r²SCAN+rVV10 gives rhombohedral SrIn₈Bi₆ (R3̄, rhombohedral) a quadrupole coupling size (Bi) of 251 MHz and a highest NQR line (Bi) of 41.7 MHz.
r2SCAN meta-GGA gives Ta2VRh9 (P4/mmm) a quadrupole coupling size (V) of 0.229 MHz and a highest NQR line (V) of 0.049 MHz.
r2SCAN meta-GGA gives monoclinic ScPtGaSi (C2/m, monoclinic) a quadrupole coupling size (Ga) of 10.4 MHz, a highest NQR line (Ga) of 5.19 MHz, a field gradient Vzz (Si) of 1.61 ×10²¹ V/m² and a field gradient's asymmetry (Si) of 0.72.
r2SCAN meta-GGA predicts that warwickite-type MgScO(BO₃) has a quadrupole coupling size (Sc) of 23.6 MHz, a highest NQR line (Sc) of 4.99 MHz, a field gradient Vzz (B) of 2.84 ×10²¹ V/m², a field gradient's asymmetry (B) of 0.12, a quadrupole coupling size (B) of 2.78 MHz and a highest NQR line (B) of 1.39 MHz.
r2SCAN meta-GGA predicts that monoclinic BaCaCuF₇ (P2₁/c, monoclinic) has a quadrupole coupling size (Ca) of 3.19 MHz, a highest NQR line (Ca) of 0.680 MHz, a field gradient Vzz (Cu) of -2.90 ×10²¹ V/m², a field gradient's asymmetry (Cu) of 0.05, a quadrupole coupling size (Cu) of 15.4 MHz and a highest NQR line (Cu) of 7.73 MHz.
r²SCAN+U predicts that trigonal PbFePuO₆ (P3̄1c, trigonal) has a quadrupole coupling size (O) of 2.89 MHz and a highest NQR line (O) of 0.791 MHz.
r2SCAN meta-GGA gives Dy5Ge3B (P63/mcm) a quadrupole coupling size (B) of 0.579 MHz and a highest NQR line (B) of 0.290 MHz.
r²SCAN+rVV10 gives hexagonal Ni₂AsTe₂ (P6₃/mmc, hexagonal) a quadrupole coupling size (As) of 89.7 MHz, a highest NQR line (As) of 44.8 MHz, a field gradient Vzz (Te) of -6.89 ×10²¹ V/m² and a field gradient's asymmetry (Te) of 0.00.
r²SCAN+rVV10 gives Al2GeBr8 (C2/m) a quadrupole coupling size (Ge) of 8.08 MHz and a highest NQR line (Ge) of 1.29 MHz.
r2SCAN meta-GGA gives tetragonal MgPd₉Ga₂ (P4/mmm, tetragonal) a quadrupole coupling size (Ga) of 1.72 MHz and a highest NQR line (Ga) of 0.861 MHz.
r²SCAN+rVV10 predicts that hexagonal Ca₂Os₂I (P6₃/mmc, hexagonal) has a quadrupole coupling size (I) of 131 MHz and a highest NQR line (I) of 39.4 MHz.
r2SCAN meta-GGA gives tetragonal CaPdAuGa₂ (I4̄m2, tetragonal) a quadrupole coupling size (Pd) of 54.0 MHz and a highest NQR line (Pd) of 16.2 MHz.